Calculated properties

- MgRh₂Sb (magnesium rhodium antimonide) in I4/mmm: DFT-r2SCAN Im ε_inter at ħω = 0.5 eV 16, Im ε_inter at ħω = 0.75 eV 21, Im ε_inter at ħω = 1 eV 20, Im ε_inter at ħω = 1.25 eV 16, Im ε_inter at ħω = 1.5 eV 12, Im ε_inter at ħω = 2 eV 14
- RuZn₅ intermetallic in Cmmm: DFT-r2SCAN E_f -0.10 eV per atom
- Ba2V5As5 in I4/m, double counting: fixed, bands: pbesol, kelvin: 600: PBEsol+DMFT at 600 K with a fixed double counting, paramagnetic DMFT spectral gap in the paramagnetic state 0.0 eV, DFT+DMFT mass enhancement factor 1.81, coefficient of the T-linear electronic heat capacity per formula unit in DMFT 46.7 mJ/(mol K²), largest long-lived local moment of the paramagnet along a single axis from dynamical mean-field theory 0.74 Bohr magnetons, maximum DMFT instantaneous local moment √⟨m_z²⟩ 2.04 Bohr magnetons
- ScSbTe₃ in Pnma, electron carriers: r²SCAN + SOC (remark: The undoped crystal's own electrons and holes change the coefficient by 10 μV/K or more up to 10¹⁸ per cm³ at 600 K and up to 10¹⁹ at 900 K, and the second set's often at heavier doping and lower temperature too. Those values hang on the gap, and on giving electrons and holes the same relaxation time. r2SCAN usually makes a gap too narrow. HSE06 gives these bands a gap of 0.95 eV) Seebeck coefficient at 300 K and a carrier concentration of 1e+18 cm⁻³ -518 μV K⁻¹, Seebeck coefficient at 300 K and a carrier concentration of 1e+19 cm⁻³ -321 μV K⁻¹, Seebeck coefficient at 300 K and a carrier concentration of 1e+20 cm⁻³ -136 μV K⁻¹, Seebeck coefficient at 300 K and a carrier concentration of 1e+21 cm⁻³ -22 μV K⁻¹
- Rb₃La₂PuS₆ (rubidium lanthanum plutonium sulfide) in C2/m: r²SCAN+rVV10 spacing between the uppermost valence band and the next one of like spin 0.00 eV, absolute energy difference between the majority- and minority-spin VBMs 1.50 eV
- ScTeS in Cmcm: TM density of states within about 0.4 eV of the Fermi energy 0.290 states/eV per atom
- SrMg₃La₂ intermetallic in P4/mmm: DFT-PBEsol E_f -0.08 eV per atom
- pyrochlore Ti₂Y₂O₇ in Fd3̄m, (110) surface: r²SCAN+rVV10 CBM depth below vacuum (semi-local functional) 3.02 eV, surface semilocal IP 6.32 eV